First-principles data

Ba3Mn2O8 (space group R-3m) by r2SCAN+U -> shear modulus of elasticity 34.9 GPa, tensile modulus 91.3 GPa, Poisson's coefficient ν 0.31, theoretical density 5.33 g/cm^3, inverse volume compressibility 78.4 GPa, universal anisotropy 0.30 [experiment: density = 5.25 g/cm³]
Mn<sub>5</sub>Ge<sub>3</sub>B (space group #193) by r2SCAN -> shear modulus of elasticity 86.0 GPa, tensile modulus 213 GPa, Poisson's coefficient ν 0.24, theoretical density 7.49 g/cm^3, inverse volume compressibility 136 GPa, universal anisotropy 0.09
La2Ir4AlGe3 (space group P-4m2) by r2SCAN -> shear modulus of elasticity 47.5 GPa, tensile modulus 130 GPa, Poisson's coefficient ν 0.36, theoretical density 11.5 g/cm^3, inverse volume compressibility 158 GPa, universal anisotropy 0.43
Zr<sub>5</sub>Ge<sub>3</sub> (space group #193) by r2SCAN -> shear modulus of elasticity 79.6 GPa, tensile modulus 198 GPa, Poisson's coefficient ν 0.24, theoretical density 7.04 g/cm^3, inverse volume compressibility 128 GPa, universal anisotropy 0.09 [experiment: density = 7.29 g/cm³ (Mn5Si3 type, x-ray density)]
BaPdGe<sub>2</sub> (space group #166) by r2SCAN -> shear modulus of elasticity 22.7 GPa, tensile modulus 61.1 GPa, Poisson's coefficient ν 0.35, theoretical density 6.75 g/cm^3, inverse volume compressibility 65.9 GPa, universal anisotropy 7.3
YFe4Al8 (space group I4/mmm) by r2SCAN -> shear modulus of elasticity 89 GPa, tensile modulus 213 GPa
TiFe<sub>2</sub>Al<sub>5</sub> (space group #139) by r2SCAN -> shear modulus of elasticity 78.3 GPa, tensile modulus 194 GPa, Poisson's coefficient ν 0.24, theoretical density 4.33 g/cm^3, inverse volume compressibility 124 GPa, universal anisotropy 0.77
La<sub>6</sub>S<sub>5</sub> (space group #12) by r2SCAN+rVV10 -> shear modulus of elasticity 37.3 GPa, tensile modulus 95.6 GPa, Poisson's coefficient ν 0.28, theoretical density 5.49 g/cm^3, inverse volume compressibility 72.9 GPa, universal anisotropy 1.3
Zn<sub>6</sub>Ga<sub>5</sub>Al (space group #12) by r2SCAN -> shear modulus of elasticity 24.4 GPa, tensile modulus 65.9 GPa, Poisson's coefficient ν 0.35, theoretical density 6.65 g/cm^3, inverse volume compressibility 71.7 GPa, universal anisotropy 4.3
Sc<sub>7</sub>Rh<sub>2</sub>Te<sub>2</sub> (space group #44) by r2SCAN -> shear modulus of elasticity 35 GPa, tensile modulus 91 GPa
Dy<sub>11</sub>Mn<sub>12</sub>C<sub>18</sub> (space group #217) by r2SCAN -> shear modulus of elasticity 99 GPa, tensile modulus 244 GPa
BaCuCrS3 (space group P21/m) by r2SCAN -> shear modulus of elasticity 35.5 GPa, tensile modulus 89.6 GPa, Poisson's coefficient ν 0.26, theoretical density 4.71 g/cm^3, inverse volume compressibility 60.8 GPa, universal anisotropy 1.3
α-CoSn<sub>3</sub> by r2SCAN+rVV10 -> shear modulus of elasticity 50 GPa, tensile modulus 120 GPa [experiment: CoSn3 (phase not stated): Young's modulus = 98 GPa]
CsFeI3 (space group C2/c) by r2SCAN+U+rVV10 -> shear modulus of elasticity 6.1 GPa, tensile modulus 16.2 GPa, Poisson's coefficient ν 0.33, theoretical density 4.90 g/cm^3, inverse volume compressibility 15.9 GPa, universal anisotropy 3.8
YCo<sub>2</sub>AlC (space group #63) by r2SCAN -> shear modulus of elasticity 77.0 GPa, tensile modulus 197 GPa, Poisson's coefficient ν 0.28, theoretical density 6.00 g/cm^3, inverse volume compressibility 149 GPa, universal anisotropy 0.33
Ba<sub>2</sub>Pt<sub>6</sub>SiB (space group #166) by r2SCAN -> shear modulus of elasticity 20.9 GPa, tensile modulus 59.5 GPa, Poisson's coefficient ν 0.42, theoretical density 12.9 g/cm^3, inverse volume compressibility 118 GPa, universal anisotropy 2.3